Simulation summary

With DFT (r2SCAN), we obtain for LaIrSiO (P4/nmm) (partner: MgO(001)) a work of adhesion to MgO(001) by r2SCAN of 1.13 J/m².